compound & space group & case & theory & remark & result \\
\hline
CsCaUCl6 & P-31c, trigonal & - & r2SCAN+U & - & conduction-band density-of-states effective mass 9.6 m_e; CB effective density of states at 300 K 7.5e+20 cm⁻³; separation between the lowest conduction band and the next one of the same spin 0.00 eV; ΔE from CBM to opposite-spin CBM 0.50 eV; hole DOS mass mdh 34 m_e; hole effective density of states (Nv) at 300 K 4.9e+21 cm⁻³ \\
TaMo2S2Se4 & P3m1, trigonal & - & HSE06 & - & electronic DOS in a window of about ±0.2 eV centered on the Fermi energy 0.380 states/eV per atom \\
GdH2O2Cl & P21/m, monoclinic & point defect Hf_Gd, 1/4 substitution & PBEsol & - & ΔE_sub 2.29 eV \\
ZnTe & - & - & a photodiode's simulation (drift-diffusion, with HSE06's gap and AMSET on r2SCAN's bands) & - & bandwidth × quantum efficiency 0.00 GHz; quantum efficiency at a wavelength of 630 nm 0.00 % \\
AgTaO3 & R-3c, rhombohedral & point defect O_i & r2SCAN with HSE06 band edges & - & no. of unpaired e⁻ (charge +1) 1; no. of unpaired e⁻ (charge 0) 0.00; no. of unpaired e⁻ (charge -1) 1; no. of unpaired e⁻ (charge -2) 0.00 \\
Y3CoPd & P21/m, monoclinic & - & r2SCAN & - & per-atom electron population of the occupied Y(4d) states 2.0; Y 4d-band center vs. EF (occupied states) -1.73 eV; per-atom electron population of the occupied Co(3d) states 7.8; Co 3d-band center vs. EF (occupied states) -2.24 eV; per-atom electron population of the occupied Pd(4d) states 9.3; Pd 4d-band center vs. EF (occupied states) -3.54 eV \\
ordered V3W0.5Mo0.5 & Amm2, orthorhombic & - & r2SCAN & - & total magnetic moment per atom 0.00 μB/atom \\
CsKSb2SSe3 & P1, triclinic & -2.25% equibiaxial strain in (001) & r2SCAN & without LO-TO splitting & highest Γ-point phonon frequency 321 cm-1 \\
Mg2Pt5Sn & Pbam, orthorhombic & - & r2SCAN & - & imaginary part of the interband dielectric function at 0.5 eV 31; imaginary part of the interband dielectric function at 0.75 eV 33; imaginary part of the interband dielectric function at 1 eV 46; imaginary part of the interband dielectric function at 1.25 eV 54; imaginary part of the interband dielectric function at 1.5 eV 55; imaginary part of the interband dielectric function at 2 eV 34 \\
C4H7KO6 & Cc, monoclinic & - & r2SCAN+rVV10 and r2SCAN & signs depend on the cell's orientation & piezoelectric stress constant (e31) 0.12 C/m2; piezoelectric stress constant (e32) -0.03 C/m2; piezoelectric stress constant (e33) 0.40 C/m2; piezoelectric stress constant (e35) -0.19 C/m2 \\
IrTaO4 & I41md, tetragonal & - & r2SCAN & without LO-TO splitting & highest Γ-point phonon frequency 842 cm-1 \\
C14H28CuN2O12S2 & P-1 & - & HSE06 & - & largest absolute integrated magnetization in any Cu atomic sphere 0.80 μB \\
Ag2HgSiTe4 & I-42m, tetragonal & - & r2SCAN+rVV10 & - & average phonon wavenumber 120 cm-1; Debye temperature from the mean lattice vibrational frequency 230 K; widest gap in the phonon density of states 163 cm-1; zero-point energy (ZPE) 22.3 meV/atom; constant-volume specific heat capacity at 298 K 0.200 kJ/(kg K) \\
Eu3O(OH)4 & P-3m1, trigonal & - & r2SCAN+rVV10 & - & lightness in the CIE L*a*b* color space 39; CIE a* -2; colour coordinate b* 3; C* 4 \\
WSe2 & P-6m2, hexagonal & - & AK13 & doubtful & electron band mass 0.51 m_e \\
AgBiTeO6 & P-31c & - & r2SCAN & - & bulk modulus 79 GPa \\